DFT results

DFT-PBE gives NiSi2 (space group Fm-3m, cubic) (at 15 GPa) a calculated band gap of 0.00 eV.
DFT-r2SCAN predicts that the LiAlSi2N4 (101) surface (space group I-4, tetragonal) (remark: may be polar) has a surface energy of 2.68 J/m2.